DFT results

r²SCAN run on gallium antimonide [P4₂/mnm] finished: conventional cell volume = 243.8 Å³, number of formula units Z = 4
MACE-MPA-0 (machine-learned potential) run on matlockite-type lanthanum oxychloride finished: unit cell volume (Z = 2) = 117.4 Å³
r²SCAN run on NaAgPO₄ [Pccm] finished: conventional cell volume (Z = 2) = 205.9 Å³
r²SCAN run on sodium bismuthate [Fd3̄m] finished: volume of the conventional unit cell (80 atoms) = 1238 Å³
SevenNet-0 (machine-learned potential) run on NbMo [Amm2] finished: unit-cell volume = 272.4 Å³, number of atoms in the cell = 16
r²SCAN+rVV10 run on CuCoIn₂Se₅ [Pm] finished: unit cell volume (Z = 2) = 432.0 Å³, volume per atom = 24.00 Å³
PBE+D3(BJ) run on CuSe₃ [P4/mmm] finished: unit cell volume = 83.61 Å³, number of atoms in the cell = 4
SevenNet-l3i5 (machine-learned potential) run on HgZn₄S₂Se₃ [R3m] finished: unit cell volume (hexagonal axes) = 707.5 Å³, number of formula units Z = 3
GGA-PBE run on NiRuSi4 [P4/mmm] finished: cell volume V (Z = 1) = 85.50 Å³, volume per atom = 14.25 Å³
GGA-PBEsol run on HfTaC₂ [P4/mmm] finished: unit-cell volume (Z = 1) = 46.05 Å³, volume per atom = 11.51 Å³
PET-MAD-S 1.6+D3(BJ) (machine-learned potential) run on BeZn3SeTe3 [Pmm2] finished: conventional cell volume = 199.6 Å³, number of atoms in the cell = 8, volume per atom = 24.95 Å³
SevenNet-l3i5 (machine-learned potential) run on Y₃TiN [Pm3̄m] finished: conventional cell volume = 113.2 Å³, number of formula units Z = 1
r²SCAN+rVV10 run on Ca3GeSe2S2 [Cmc21] finished: unit-cell volume = 777.0 Å³, number of formula units Z = 4, volume per atom = 24.28 Å³
PET-MAD-S 1.6 (machine-learned potential) run on AuZn [P2₁3] finished: unit cell volume (8 atoms) = 127.5 Å³
rev-vdW-DF2 run on TiSi₃C₃Sn [P3m1] finished: volume of the unit cell (Z = 1) = 107.0 Å³
PET-OMAD-S (machine-learned potential) run on CuZn2Ge [Pmm2] (remark: doubtful: it relaxed to a cell whose proportions differ from the given one's by over 8%) finished: volume of the conventional unit cell = 57.86 Å³, number of formula units Z = 1
r²SCAN run on Ba₃InN [Pm3̄m] finished: cell volume (Z = 1) = 173.8 Å³
GGA-PBEsol run on B2 MgAg [Pm-3m] finished: cell volume (Z = 1) = 35.31 Å³
r²SCAN run on Fe₂Rh₅Cu [I4/mmm] finished: unit cell volume (16 atoms) = 212.2 Å³
HSE run on ordered Ba₂Mg₀.₅Zn₀.₅ [P4/mmm] finished: conventional cell volume = 286.1 Å³, number of atoms in the cell = 6
r²SCANh run on Na4SiS4 [P-421c] finished: unit-cell volume = 395.6 Å³, number of formula units Z = 2
GGA-PBEsol run on CoPd₃GeSi₃ [Pm] finished: volume of the conventional unit cell = 112.4 Å³, number of formula units Z = 1
GGA-PBE run on RuBC [P6₃mc] finished: conventional cell volume (Z = 2) = 51.95 Å³
r²SCAN+rVV10 run on rhombohedral CsGeCl3 [R3m] finished: unit cell volume (hexagonal axes) = 461.6 Å³, number of formula units Z = 3, volume per atom = 30.77 Å³